Calculated properties

Within r2SCAN+rVV10, Y2Ba9Si6O24 (R-3) is found to have a volume of the conventional unit cell (hexagonal axes, 123 atoms) of 1910 Å³.
Within DFT (r2SCAN), RuAs3 (Im-3) is found to have a volume of the conventional unit cell of 617.0 Å³ and a number of atoms in the cell of 32.